* FeIrS4 [P21/c]: r2SCAN convex hull distance ΔE_hull 82 meV per atom, atomization energy per atom 4.37 eV/atom, density of states at the Fermi energy 0.54 per eV per atom, bare Sommerfeld coefficient 7.56 mJ/(mol K²), mass density 7.30 g/cc, ΔE_f with SOC -0.434 eV/atom
* Ta3VW4 [P4/mmm]: r2SCAN convex hull distance ΔE_hull 59 meV per atom, atomization energy per atom 7.62 eV/atom, density of states at the Fermi energy 0.78 per eV per atom, bare Sommerfeld coefficient 14.72 mJ/(mol K²), mass density 16.99 g/cc, ΔE_f with SOC -0.067 eV/atom
* Al9Ga2Zr4Si [Pmmm, orthorhombic]: r2SCAN convex hull distance ΔE_hull 23 meV per atom, atomization energy per atom 4.60 eV/atom, density of states at the Fermi energy 0.27 per eV per atom, bare Sommerfeld coefficient 10.2 mJ/(mol K²), mass density 4.72 g/cc
* BaAsF7 [P-1, triclinic]: r2SCAN isochoric molar heat capacity at 50 K 51.3 J/(mol K), isochoric molar heat capacity at 100 K 93.6 J/(mol K), isochoric molar heat capacity at 200 K 150.3 J/(mol K), isochoric molar heat capacity at 298 K 180.0 J/(mol K), isochoric molar heat capacity at 600 K 210.6 J/(mol K), isochoric molar heat capacity at 1000 K 219.6 J/(mol K)
* amorphous C95H5 at 3.457 g/cm³: r2SCAN+rVV10 (remark: a learned potential made the glass; the glass is under strong stress) vibrational entropy at 300 K 0.326 k_B per atom, zero-point vibrational energy 191 meV per atom
* Ca2IrZn [Amm2]: r2SCAN convex hull distance ΔE_hull 46 meV per atom, atomization energy per atom 3.57 eV/atom, density of states at the Fermi energy 0.39 per eV per atom, bare Sommerfeld coefficient 3.68 mJ/(mol K²), mass density 5.89 g/cc, ΔE_f with SOC -0.359 eV/atom
* GePH [R3m, rhombohedral]: r2SCAN+rVV10, harmonic, at constant volume (remark: relaxed again to a c axis 7% longer than its try's) constant-volume heat capacity at 298 K (r2SCAN, harmonic approximation) 52.8 J/(mol K)
* Co3ZrSi2 [P6/mmm, hexagonal]: r2SCAN convex hull distance ΔE_hull 41 meV per atom, atomization energy per atom 5.45 eV/atom, density of states at the Fermi energy 0.45 per eV per atom, bare Sommerfeld coefficient 6.36 mJ/(mol K²), mass density 7.14 g/cc